DFT results

Compound, Space group, Method, Result
strontium praseodymium oxide SrPr2O4, "Pnma, No. 62", r2SCAN, unit-cell volume (Z = 4) 454.2 Å³
intermetallic SrMgSn, "Pnma, No. 62", r2SCAN, unit-cell volume 355.3 Å³; number of formula units Z 4
BaCoIO6, "P-31c, No. 163", r2SCAN+U, unit-cell volume (18 atoms) 258.3 Å³
Sn2GeSiO8, "Cmm2, No. 35", LDA, unit-cell volume 242.4 Å³; number of atoms in the cell 24; volume per atom 10.10 Å³